Formula & Space group & Functional & Energy offset between the first and second valence bands [eV] \\
\hline
rhombohedral CaPtF$_6$ & R$\bar{3}$ & r2SCAN & 0.00 \\
tetragonal Li$_2$CaZrF$_8$ & I$\bar{4}$ & r2SCAN & 0.00 \\
hexagonal LaHCl$_2$ & P6$_3$/mmc & r2SCAN+rVV10 & 0.00 \\
monoclinic C$_{16}$H$_{36}$Ag$_2$N$_4$O$_5$ & C2 & r2SCAN+rVV10 & 0.05 \\
monoclinic TlHgPS$_4$ & P2$_1$/m & r2SCAN+rVV10 & 0.00 \\
MgCd2Se2S & Cmc21 & r2SCAN+rVV10 & 0.00 \\
orthorhombic CsErCdSe$_3$ & Cmcm & r2SCAN+rVV10 & 0.02 \\
monoclinic GaBr$_3$ & P2$_1$/c & r2SCAN+rVV10 & 0.00 \\